formula; symmetry; case; functional; remark; result; observed
MnPdGe2; Pmn21; -; r2SCAN; -; "theoretical density 8.02 g/cm³; energy above the convex hull of competing phases 45 meV/atom; atomisation energy per atom 4.03 eV atom⁻¹; DOS at E_F 0.35 per eV per atom"; -
Li4RhH4F; I4/m, #87; -; r2SCAN+rVV10; -; "theoretical density 2.55 g/cm³; energy above the convex hull of competing phases 183 meV/atom; atomisation energy per atom 3.09 eV atom⁻¹"; -
Mg3CdV2F12; Cmm2, #35; -; r2SCAN+U; -; "theoretical density 3.92 g/cm³; energy above the convex hull of competing phases 23 meV/atom"; -
fcc Pb; -; -; r2SCAN; -; "theoretical density 11.03 g/cm³; energy above the convex hull of competing phases -1 meV/atom; atomisation energy per atom 2.82 eV atom⁻¹; DOS at E_F 0.49 per eV per atom"; density 11.4 g/cm³ (fcc, 293 K), cohesive energy 2.03 eV per atom (fcc)
RhZrSbSe5; Pm, #6; nonmagnetic calculation; r2SCAN+rVV10; -; "theoretical density 5.76 g/cm³; atomisation energy per atom 4.30 eV atom⁻¹"; -
Li3TaO4; P2/c, #13; -; r2SCAN+rVV10; -; "theoretical density 6.00 g/cm³; energy above the convex hull of competing phases -29 meV/atom; atomisation energy per atom 5.82 eV atom⁻¹"; -
Ba2CaPdO6; Fm-3m, #225; -; r2SCAN; -; theoretical density 5.87 g/cm³; -
non-crystalline Ge-Se-As-Te (30 at.% Se, 25 at.% As and 5 at.% Te, balance Ge); -; -; r2SCAN+rVV10; a learned potential made the glass; "density (d) 4.841 g/cm³; tensile modulus 34.5 GPa; mean coordination number ⟨r⟩ 3.04; average nearest-neighbor bond length 2.472 Å; formation energy E_f -0.0278 eV atom⁻¹"; -
MgCoCrO4; P4122, #91; -; r2SCAN; -; "theoretical density 4.79 g/cm³; energy above the convex hull of competing phases 9 meV/atom; atomisation energy per atom 5.27 eV atom⁻¹"; -
Mg3(SO4)2(SeO4); I41/amd, #141; -; HSEsol; -; "theoretical density 3.62 g/cm³; energy above the convex hull of competing phases 83 meV/atom"; -
BiRuO5; C2/c, #15; -; r2SCAN+rVV10; -; "theoretical density 7.16 g/cm³; energy above the convex hull of competing phases 154 meV/atom; atomisation energy per atom 4.28 eV atom⁻¹; DOS at E_F 0.36 per eV per atom"; -
LuMoO4; C2/c, #15; -; r2SCAN+rVV10; -; "theoretical density 7.98 g/cm³; energy above the convex hull of competing phases 11 meV/atom; atomisation energy per atom 6.61 eV atom⁻¹"; -